Computed values

Formula	Symmetry	Functional	Result
BaTm2O4	Pnma, orthorhombic	r2SCAN	unit cell volume 417.8 Å³; number of atoms in the cell 28
TaW2MoN4	Amm2	r2SCAN	unit cell volume 165.8 Å³; number of atoms in the cell 16; volume per atom 10.37 Å³
La5Fe2Bi	Fmmm, orthorhombic	r2SCAN	unit cell volume (Z = 8) 1949 Å³; volume per atom 30.46 Å³
TaGeP	P4/nmm	HSE06	unit cell volume (Z = 2) 94.64 Å³; volume per atom 15.77 Å³
MgLaYAl	F-43m, cubic	PBEsol	unit cell volume 416.3 Å³; number of formula units Z 4; volume per atom 26.02 Å³
Hg5SSe3Te	Imm2, orthorhombic	Stillinger-Weber (force field)	unit cell volume 570.4 Å³; number of formula units Z 2
HfSnWSe6	P-1, triclinic	r2SCAN+rVV10	unit cell volume (36 atoms) 882.4 Å³
HgIn4P4S	R3m, rhombohedral	PET-MAD-S 1.6 (machine-learned potential)	unit cell volume (hexagonal axes, Z = 3) 773.0 Å³; volume per atom 25.77 Å³
SbScSeTe2	R3m	LDA	unit cell volume (hexagonal axes) 410.8 Å³; number of atoms in the cell 15
Cd6STe5	P-4m2	PET-MAD-S 1.6 (machine-learned potential)	unit cell volume (Z = 1) 400.7 Å³
CeTa3	Pm-3m	PBE	unit cell volume (4 atoms) 83.36 Å³
WGeSi	I4mm	PBE	unit cell volume (6 atoms) 87.24 Å³
LiAgO	Cmmm, orthorhombic	LDA	unit cell volume (12 atoms) 136.8 Å³; volume per atom 11.40 Å³
ordered Cs0.4Li0.6I	C2/m, monoclinic	PBEsol	unit cell volume (20 atoms) 745.9 Å³; volume per atom 37.29 Å³
Co4InGe	P-6m2, hexagonal	SevenNet-l3i5 (machine-learned potential)	unit cell volume (Z = 1) 75.94 Å³; volume per atom 12.66 Å³
MgThN2	I41/amd	r2SCAN	unit cell volume (16 atoms) 249.8 Å³